When K3O6Pr2Sm (C2/m, #12) is calculated with r²SCAN, the density of states effective mass for electrons is 1.5 m_e, the effective density of states in the conduction band at room temperature is 4.6e+19 cm^-3, the E_CB2 − E_CB1 is 0.62 eV, the effective mass (holes) is 3.5 m_e, the hole DOS effective mass is 7.2 m_e and the effective valence band density of states (300 K) is 4.8e+20 cm^-3.
When CuS2Y (P2/m, #10) is calculated with r²SCAN, the density of states effective mass for electrons is 0.50 m_e, the effective density of states in the conduction band at room temperature is 8.8e+18 cm^-3, the E_CB2 − E_CB1 is 0.50 eV, the effective mass (holes) is 1.0 m_e, the hole DOS effective mass is 1.2 m_e and the effective valence band density of states (300 K) is 3.2e+19 cm^-3.